First-principles data

GaBe8Co [R-3m, #166] by r²SCAN → unit cell volume (hexagonal axes) 523.8 Å³, number of atoms in the cell 60, volume per atom 8.730 Å³
Rb2CO3 [P21/c] by r²SCAN+rVV10 → unit cell volume 413.0 Å³, number of formula units Z 4
Hg2TeS [P-4m2] by GGA-PBE → unit cell volume 127.7 Å³, number of formula units Z 1
CsCl-type HgLu by vdW-DF-cx → unit cell volume 44.45 Å³, number of atoms in the cell 2
Mg2SrSb2 [P-3m1, #164] by GGA-PBE → unit cell volume (Z = 1) 154.1 Å³, volume per atom 30.81 Å³
Ga4CuIr5 [P4/mmm, #123] by r²SCAN → unit cell volume (Z = 1) 136.3 Å³
In5LiS4 [F-43m, #216] by GGA-PBE → unit cell volume (40 atoms) 1515 Å³, volume per atom 37.88 Å³
Al2Te2Se [Imm2, #44] by r²SCAN+rVV10 → unit cell volume (Z = 2) 298.6 Å³
CuNi4La [F-43m, #216] by GGA-PBEsol → unit cell volume 328.6 Å³, number of formula units Z 4
UB2C [R-3m] by HSE (remark: doubtful) → unit cell volume (hexagonal axes) 405.1 Å³, number of atoms in the cell 36
hexagonal close-packed Ni by r²SCAN → unit cell volume (2 atoms) 21.10 Å³
Cu2AgRbCl4 [I222, #23] by HSEsol → unit cell volume 414.9 Å³, number of formula units Z 2, volume per atom 25.93 Å³
Al4Pd4Mg5 [I4/m, #87] by r²SCAN → unit cell volume 447.7 Å³, number of formula units Z 2
PbSi15F64 [P-43m, #215] by rev-vdW-DF2 → unit cell volume (Z = 1) 1298 Å³, volume per atom 16.23 Å³
SnPb5Se6 [P4/mmm, #123] by r²SCAN → unit cell volume (12 atoms) 349.5 Å³
Bi12Pd4Ba [Im-3, #204] by r²SCAN+rVV10 → unit cell volume 976.1 Å³, number of atoms in the cell 34
Co6Al [R-3] by SevenNet-l3i5 (machine-learned potential) → unit cell volume (hexagonal axes, 21 atoms) 238.4 Å³
GaFe [Cmcm, #63] by vdW-DF2 (remark: not the ground state) → unit cell volume 114.9 Å³, number of formula units Z 4
RbMgAuS2 [Cmme] by HSE → unit cell volume (Z = 4) 528.7 Å³
HfTaNi6 [P-6m2] by r²SCAN → unit cell volume 98.09 Å³, number of formula units Z 1
AlCu2 [P-3m1, #164] by r²SCAN+SOC → unit cell volume (Z = 2) 73.98 Å³
Zr2YN3 [I4/mmm, #139] by LAK → unit cell volume 158.0 Å³, number of atoms in the cell 12
ordered Ba0.5Sr0.5ZrO3 [Fm-3m, #225] by TPSS → unit cell volume (40 atoms) 588.0 Å³, volume per atom 14.70 Å³
Nb3FeBa2Rb2O12 [R3m, #160] by r²SCAN+U → unit cell volume (hexagonal axes, Z = 6) 1615 Å³